Ca3NSb (space group Pm-3m) by PBEsol -> ν (Hill average) 0.168, longitudinal sound velocity v_l (polycrystalline) 5.909 km s⁻¹, v_t (polycrystal) 3.732 km s⁻¹, Debye temperature from elastic constants 435.4 K
SrSiF6 (space group R-3) by r²SCAN -> ρ 3.48 g/cm³, energy above the lowest-energy combination of other phases 31 meV/atom, E_coh 5.25 eV per atom